DFT results

Formula & Theory & Work of separation W$_{sep}$ [J/m2] & Adhesion energy W$_{ad}$ (capped at twice the metal's surface energy) [J/m2] & Contact angle θ [°] & Separation between the metal and substrate slabs [Å] \\
\hline
CuPd(110) in contact with RuO$_{2}$(110) (rutile type) & r²SCAN+rVV10 & 1.82 & 1.82 & 94 & 1.54 \\